DFT results

1. cubic La4Rh7Bi6 [#229]: r2SCAN meta-GGA phonon energy below which half of the resistivity at 77 K lies 8.2 meV
2. trigonal YAl2Si2 [#164]: r2SCAN meta-GGA phonon energy below which half of the resistivity at 77 K lies 15 meV
3. tetragonal MgZrBi [#129]: PBEsol + SOC phonon energy below which half of the resistivity at 77 K lies 16 meV